Calculated properties

Crystal, Symmetry, Case, Functional, Remark, Result
Ni2MgCaGe2, "P-3m1, No. 164", -, r²SCAN, -, ε2 at 3 eV excluding the intraband (Drude) term 6.9; ε2 at 5 eV excluding the intraband (Drude) term 8.8
langasite-type Ba3Zn3TeO14P2, -, holes in the valence band, HSE06 + SOC, -, largest ratio of power factor to scattering time at 300 K 8.2 ×10¹⁰ W/(m K² s); largest ratio of power factor to scattering time at 600 K 9.6 ×10¹⁰ W/(m K² s); largest ratio of power factor to scattering time at 900 K 9.5 ×10¹⁰ W/(m K² s)
ZnAcRbTe3, "P21/m, No. 11", -, r²SCAN+rVV10, -, mean Bader atomic volume of rubidium 29.7 Å^3; mean Bader atomic volume of zinc 17.1 Å^3; mean Bader atomic volume of actinium 27.2 Å^3; mean Bader atomic volume of tellurium 51.1 Å^3
AlAuSc2, "Amm2, No. 38", -, r²SCAN, -, "Drude plasma energy ħΩ_p 3.54 eV; vF,rms 4.05 ×10⁵ m/s; resistivity–mean free path product (ρλ) 16.8 ×10⁻¹⁶ Ω m²; min. plasma freq. 2.59 eV; maximum Drude plasma frequency 4.68 eV; best-axis ρλ 10.8 ×10⁻¹⁶ Ω m²"
Zn2Cu4MnTi, "P4/mmm, No. 123", -, r²SCAN, -, Vzz(Ti) -1.33 ×10²¹ V/m²; ηQ(Ti) 0.00; Ti quadrupolar coupling constant CQ (absolute value) 7.95 MHz; highest-frequency Ti NQR line 1.70 MHz; Vzz(Mn) 0.16 ×10²¹ V/m²; ηQ(Mn) 0.00
CrNb6, "C2/m, No. 12", uniaxial [100] strain of +1%, r²SCAN+rVV10, -, volume 17.0 A^3/atom
Sn2CaBa2Sb4, "C2/m, No. 12", -, r²SCAN+rVV10, -, position of the reflectivity dip 690 nm; reflectance at the dip 38 %
RhSbS4, "C2/m, No. 12", conduction electrons, r²SCAN + SOC, "The undoped crystal's own electrons and holes change the coefficient by 10 μV/K or more up to 10¹⁸ per cm³ at 900 K, and the second set's often at heavier doping and lower temperature too. Those values hang on the gap, and on giving electrons and holes the same relaxation time. r2SCAN usually makes a gap too narrow. HSE06 gives these bands a gap of 1.69 eV", Seebeck coefficient at 600 K and a carrier concentration of 1e+18 cm⁻³ -741 uV/K; Seebeck coefficient at 600 K and a carrier concentration of 1e+19 cm⁻³ -542 uV/K; Seebeck coefficient at 600 K and a carrier concentration of 1e+20 cm⁻³ -344 uV/K; Seebeck coefficient at 600 K and a carrier concentration of 1e+21 cm⁻³ -150 uV/K